formula & symmetry & theory & remark & net moment per formula unit [μB] \\
\hline
Li2 O4 Sn1 Sr1 & I-42m, tetragonal & DFT (r2SCAN) & - & 0.00 \\
Bi1 Cs1 O3 & P-31c, trigonal & DFT (r2SCAN) & - & 0.00 \\
Nd3Ni13B2 & P6/mmm & vdW-DF-cx & 4f moments left out & 1.12 \\
Fe1 K1 Na2 O3 & Pnma, orthorhombic & r2SCAN+U & - & 0.00 \\
Al3 Cr4 Hf1 & P4/mmm, tetragonal & hybrid DFT (HSE06) & doubtful: it relaxed to a cell whose proportions differ from the given one's by over 8%; another spin order may be lower & 12.58 \\
SrMnP2 & P4/nmm & DFT (PBE) & not the ground state & 0.00 \\
NaCrF4 & P21/c & r2SCAN+U & - & 0.00 \\
CuZn2O3 & Cm & DFT (PBEsol) & - & 0.30 \\